Computed values

Q: What does r2SCAN+rVV10 give for ZnBiLaO$_{4}$ (space group P2$_{1}$/c)?
A: The volume is 15.2 Å³ per atom.

Task: estimate the r2SCAN+rVV10 result for CaAg2(CO3)2 (space group P-3) (remark: elastically unstable).
Answer: elastic constant (C15) -1.3 GPa

Task: estimate the r2SCAN+rVV10 result for Nb$_{3}$SrSe$_{6}$ (space group P6$_{3}$/mcm).
Answer: plasma frequency 1.93 eV, rms Fermi velocity 2.90 ×10⁵ m/s, resistivity times mean free path 38.4 ×10⁻¹⁶ Ω m², lowest plasma frequency 1.15 eV, highest plasma frequency 2.22 eV and resistivity times mean free path along best axis 29.1 ×10⁻¹⁶ Ω m²

Q: What does r2SCAN+rVV10 give for the (100) surface of zircon-type holmium orthovanadate (remark: 4f levels left out)?
A: The surface semilocal electron affinity is 4.71 eV and the surface semilocal ionisation energy is 8.03 eV.

Task: estimate the r²SCAN result for Ca4Ag3Sn (space group R-3m).
Answer: energy of formation -0.43 eV per atom

Task: estimate the r²SCAN result for Y2AgSi (space group Amm2).
Answer: electrons per atom (filled shells, Y 4d) 2.0, band centre from the Fermi level (filled shells, Y 4d) -2.02 eV, electrons per atom (filled shells, Ag 4d) 9.7, band centre from the Fermi level (filled shells, Ag 4d) -5.54 eV, electrons per atom (filled shells, Si 3p) 3.4 and band centre from the Fermi level (filled shells, Si 3p) -2.12 eV

Task: estimate the r²SCAN result for Pt$_{3}$PdLa$_{2}$Ge$_{4}$ (space group P$\bar{4}$m2).
Answer: states at the Fermi level 0.51 per eV per atom

Task: estimate the HSE06 result for an Ag interstitial ($\mathrm{Ag_{i}}$) in melt-quenched amorphous Ga$_{2}$O$_{3}$ (site average) (remark: this method missed its lab check; a learned potential made the glass; only 3 of 6 sites gave a value).
Answer: vertical level above valence band (charge -1 to 0) 2.03 eV and vertical level below conduction band (charge -1 to 0) 1.70 eV

Q: What does r2SCAN+rVV10 with HSE06 band edges give for Hf-terminated orthorhombic perovskite-structured SrHfO$_{3}$(101) with an In(101) overlayer?
A: The electron barrier is 2.19 eV.

Task: estimate the r2SCAN+U result for FeLi$_{4}$GeO$_{6}$ (space group C2).
Answer: largest spin moment within a sphere 3.35 μB

Task: estimate the r2SCAN+rVV10 result for cubic CsPbBr$_{3}$(100) grown on cubic PbS(100).
Answer: work of separation 0.500 J/m², shortest distance across 2.92 Å and interface dipole 0.527 eV

Q: What does r²SCAN give for Sn$_{3}$InMg$_{4}$Sr$_{2}$ (space group P$\bar{4}$m2)?
A: The field gradient Vzz (Sr) is 2.42 ×10²¹ V/m², the field gradient's asymmetry (Sr) is 0.34, the quadrupole coupling size (Sr) is 17.8 MHz, the highest NQR line (Sr) is 2.94 MHz, the field gradient Vzz (In) is -16.8 ×10²¹ V/m² and the field gradient's asymmetry (In) is 0.00.

Task: estimate the r2SCAN+rVV10 result for β-KBiP2Se6 (T = 300 K).
Answer: lattice thermal conductivity within one 100 nm grain (a) 0.33 W/(m K), lattice thermal conductivity within one 100 nm grain (b) 0.37 W/(m K) and lattice thermal conductivity within one 100 nm grain (c) 0.26 W/(m K)

Q: What does r2SCAN+rVV10 give for melt-quenched amorphous Hf-Si-La-O (cation ratio Hf:Si:La = 49:26:25) (remark: a learned potential made the glass)?
A: The electronic dielectric constant is 3.74 and the static dielectric constant is 17.6.

Task: estimate the HSE06 result for Al$_{4}$TiY (space group F$\bar{4}$3m).
Answer: energy of formation -0.43 eV per atom

Q: What does PET-OMAD-S (machine-learned potential) give for Hf2N2S (space group P63/mmc)?
A: The energy of formation is -1.90 eV per atom.